Computed values

## ZnSn3O4 (P4mm, #99)
rev-vdW-DF2 results
conventional cell volume: 141.5 Å³
number of formula units Z: 1
volume per atom: 17.68 Å³

## ZrTa7V7WO40 (P1)
r²SCANh results
conventional cell volume (Z = 1): 906.6 Å³

## TiSiO4 (titanium orthosilicate) (I4_1/amd, #141)
r²SCAN+U results
conventional cell volume (24 atoms): 232.8 Å³

## Co2GeTe5 (Pbam, #55)
r²SCAN+rVV10 results
conventional cell volume (Z = 4): 783.0 Å³
volume per atom: 24.47 Å³

## RbLiTeO4 (I-4, #82)
DFT (PBEsol) results
conventional cell volume (14 atoms): 257.4 Å³

## Cs2PtSb2 (Cmcm, #63)
DFT (r2SCAN) results
conventional cell volume (20 atoms): 805.1 Å³

## Cs8Ta7SbF48 (R-3)
DFT (r2SCAN) results
conventional cell volume (hexagonal axes, Z = 3): 3683 Å³

## ordered Cd0.625Hg0.375O (P1, #1)
rev-vdW-DF2 results
conventional cell volume (16 atoms): 230.3 Å³
volume per atom: 14.39 Å³

## La2MgScNi4Ga4 (C2/m)
N12 results
conventional cell volume (Z = 2): 426.5 Å³
volume per atom: 17.77 Å³

## chalcopyrite zinc silicon diarsenide
DFT (PBEsol) results
conventional cell volume: 342.1 Å³
number of formula units Z: 4
volume per atom: 21.38 Å³

## Y3Sc2 (C2/c, #15)
DFT (PBEsol) results
conventional cell volume: 561.5 Å³
number of formula units Z: 4

## Pd5Zn2Al (I4/mmm, #139)
DFT (r2SCAN) results
conventional cell volume: 227.6 Å³
number of formula units Z: 2